Simulation summary

With r2SCAN meta-GGA, we obtain for rhombohedral Co3 Cr1 Mg2 S8 (No. 166) a nearest-neighbour bond length d(Co–S) of 2.29 Å, a nearest-neighbour bond length d(Cr–S) of 2.39 Å and a nearest-neighbour bond length d(Mg–S) of 2.40 Å. Calculations on cubic ordered V3Sn0.5Ge0.5 (No. 200) with r2SCAN meta-GGA yield a D(E_F) with spin-orbit interaction of 1.30 per eV per atom. Calculations on a neutral Sb vacancy (site 2 of 3) in Ga3AsSb2 (Pmm2) (24-atom cell) with HSE12s (remark: doubtful) yield a net spin magnetization integrated over the cell of 0.500 μB and a maximum spin magnetic moment on a single atom of 0.067 μB. Calculations on the Mössbauer signal from 193Ir nuclei in cubic Co1 Ga1 Ir1 Sc1 (No. 216) with r2SCAN meta-GGA yield an isomer shift at Ir nuclei with respect to a metallic Ir absorber of 0.43 mm/s. With r²SCAN+rVV10 with HSE06 band edges, we obtain for an Al atom occupying a Hf lattice site in monoclinic HfI4 (hafnium(IV) iodide) (No. 15) a transition level ε(0/+) measured from the VBM of 0.16 eV, a transition level ε(0/+) measured down from the CBM of 2.70 eV, a transition level ε(−/0) measured from the VBM of 0.88 eV and a transition level ε(−/0) measured down from the CBM of 1.99 eV. With r²SCAN + SOC, we obtain for orthorhombic At1 Cs3 O4 (No. 44) an electronic band gap at the r2SCAN+SOC level of 2.25 eV. With r²SCAN with HSE06's shift, we obtain for SiCaBOx glass (Si:Ca:B = 64:28:8) (remark: a learned potential made the glass) a calculated optical band gap (Tauc) of 6.620 eV and a RI at 633 nm of 1.566. In the lab, bulk Ca3N2 (α, anti-bixbyite, Ia-3) shows a band gap of 1.55 eV. Calculations on the (11-20) surface of Ca3N2 (P-3m1) (11.5 Å film) with HSEsol yield a calculated energy gap of 1.5 eV. With r2SCAN meta-GGA, we obtain for cubic Al1 Fe1 Pt1 Ru1 (No. 216) a mean Fe Bader volume of 9.8 Å3, a mean Ru Bader volume of 18.3 Å3, a mean Pt Bader volume of 21.6 Å3 and a mean Al Bader volume of 5.0 Å3. Calculations on 1L-MoSeTe/1L-ZrS2 with r²SCAN+rVV10 with HSE06 band edges (remark: unreliable, as it has next to no gap) yield a band offset CBM(MoSeTe) − CBM(ZrS2) of 1.217 eV. Calculations on tetragonal As2 Cu1 Sb1 (No. 122) (-1.5% biaxial strain parallel to (001)) with r2SCAN meta-GGA yield a volume per atom of 24 Å³/atom. With r2SCAN meta-GGA, we obtain for a disordered solid solution of Nb2Al0.5Ga0.5C (No. 194) a volume per atom of 14 Å³/atom. With r2SCAN meta-GGA, we obtain for monoclinic F1 O1 Ru1 (No. 14) a N(E_F) of 0.26 per eV per atom. With r²SCAN with HSE06 band edges, we obtain for Se vacancy in Ag2GaBSe4 (I-4) a no. of unpaired electrons for defect charge +2 of 0.00, a no. of unpaired electrons for defect charge 0 of 0.00, a no. of unpaired electrons for defect charge -1 of 1 and a no. of unpaired electrons for defect charge -2 of 0.00. Calculations on Rb2KHgF6 (P-1) with r2SCAN meta-GGA yield an effective valence band density of states (300 K) of 5.9e+20 cm^-3, a spacing between the uppermost valence band and the next one of like spin of 0.81 eV and a magnitude of the VBM offset between spin channels of 0.16 eV. Calculations on Cr2NiRu (I4/mmm) with r2SCAN meta-GGA yield an interband imaginary permittivity ε″ at 3 eV of 27 and an interband imaginary permittivity ε″ at 5 eV of 8.5. With r²SCAN+rVV10, we obtain for ZnAu2SnTe4 (I-42m) a calculated E_g (with SOC) of 0.00 eV. Calculations on tetragonal Pt2 W1 (No. 139) with r2SCAN meta-GGA yield a N(E_F) of 0.61 per eV per atom. With r²SCAN+rVV10, we obtain for monoclinic H3 O2 P1 (No. 5) a calculated energy gap of 5.7 eV. Calculations on monoclinic BiSe2 (bismuth diselenide) (No. 12) with r²SCAN+rVV10 yield a hull distance of 62 meV per atom, an atomization energy per atom of 2.95 eV atom⁻¹, a D_calc of 6.73 g/cc and a formation enthalpy with spin-orbit coupling of -0.220 eV atom⁻¹. With GGA-PBEsol, we obtain for neutral Ga on the Sr site in triclinic Ag3 Ga2 Sr1 (No. 2) (24 atoms/cell) an electronic DOS in a window of about ±0.4 eV centered on the Fermi energy of 0.426 states/eV per atom. With r2SCAN meta-GGA, we obtain for triclinic Ni1 Sn2 (No. 2) a maximum ρλ over the transport axes of 16.1 ×10⁻¹⁶ Ω m². With r²SCAN+rVV10, we obtain for monoclinic Ba6 I3 Po2 Sb1 (No. 12) a mean Ba Bader volume of 31.4 Å3, a mean Sb Bader volume of 58.7 Å3, a mean Po Bader volume of 58.5 Å3 and a mean I Bader volume of 54.3 Å3. With r2SCAN meta-GGA, we obtain for triclinic C9H8Cl3NO2 (No. 2) an electronic band gap at the r2SCAN level without SOC of 3.17 eV. With HSE06 hybrid DFT, we obtain for CsVN2 (Fd-3m) a calculated energy gap of 1.3 eV. Calculations on La4PtCu3 (Pmm2) with r2SCAN meta-GGA yield a mean La Bader volume of 25.2 Å3, a mean Pt Bader volume of 29.8 Å3 and a mean Cu Bader volume of 23.7 Å3. With r2SCAN meta-GGA, we obtain for cubic Mg23 Y6 (No. 225) an unscreened plasma frequency of 2.13 eV, a √⟨v_F²⟩ of 2.64 ×10⁵ m/s and a ρλ of 32.1 ×10⁻¹⁶ Ω m². In experiments on P2TeO7 (phase not stated), the formation enthalpy is -1925.9 kJ/mol (298 K). Calculations on P2TeO7 (P-1) with r2SCAN meta-GGA yield a hull distance of 0.0 meV per atom, an atomization energy per atom of 4.80 eV atom⁻¹, a D_calc of 3.69 g/cc and a formation enthalpy with spin-orbit coupling of -1.902 eV atom⁻¹. With HSE06 hybrid DFT, we obtain for orthorhombic Cu2 Ga1 Ho1 O7 Sr2 (No. 46) (remark: 4f moments left out) a maximum absolute site-projected moment within Cu spheres of 0.67 μB. Calculations on triclinic Ca1 Fe1 La1 O6 W1 (No. 1) with r²SCAN+U and HSE06 (remark: signs depend on the cell's orientation) yield a piezoelectric stress coefficient e21 of 0.01 C/m², a piezoelectric stress coefficient e22 of 0.02 C/m², a piezoelectric stress coefficient e23 of -0.01 C/m², a piezoelectric stress coefficient e24 of -0.07 C/m², a piezoelectric stress coefficient e25 of -0.02 C/m² and a piezoelectric stress coefficient e26 of -0.11 C/m². Calculations on cristobalite-type BPO4 (I-4) with r2SCAN meta-GGA yield a formation enthalpy of -2.5 eV atom⁻¹. With r²SCAN+rVV10, we obtain for orthorhombic Ag3 Se2 Ta1 Te2 (No. 35) an energy spacing of the two uppermost valence bands of 0.02 eV.